First-principles data

YCuSn in P4/nmm by r2SCAN meta-GGA → Fermi-level DOS including spin-orbit effects 0.29 per eV per atom